Calculated properties

r2SCAN run on UBe13 (space group Fm-3c) finished: plasma energy = 2.29 eV, Fermi velocity v_F (rms) = 3.11 ×10⁵ m/s, product of electrical resistivity ρ and carrier mean free path λ = 31.7 ×10⁻¹⁶ Ω m²; vs lab value: plasma energy = 5.9 eV (free-carrier plasma energy, reflectivity)
r2SCAN run on Pd14PtCu (space group Amm2) finished: plasma energy = 4.71 eV, Fermi velocity v_F (rms) = 3.23 ×10⁵ m/s, product of electrical resistivity ρ and carrier mean free path λ = 9.14 ×10⁻¹⁶ Ω m², minimum plasma frequency = 4.19 eV, max. plasma freq. = 5.02 eV, ρλ product along the best axis = 8.36 ×10⁻¹⁶ Ω m²
r2SCAN run on CaPtZn2 (space group #62) finished: plasma energy = 3.68 eV, Fermi velocity v_F (rms) = 4.77 ×10⁵ m/s, product of electrical resistivity ρ and carrier mean free path λ = 18.8 ×10⁻¹⁶ Ω m², minimum plasma frequency = 3.00 eV, max. plasma freq. = 4.52 eV, ρλ product along the best axis = 13.1 ×10⁻¹⁶ Ω m²
r2SCAN run on Y3Ag4 (space group #139) finished: plasma energy = 3.22 eV, Fermi velocity v_F (rms) = 4.51 ×10⁵ m/s, product of electrical resistivity ρ and carrier mean free path λ = 23.6 ×10⁻¹⁶ Ω m², minimum plasma frequency = 2.03 eV, max. plasma freq. = 3.68 eV, ρλ product along the best axis = 18.6 ×10⁻¹⁶ Ω m²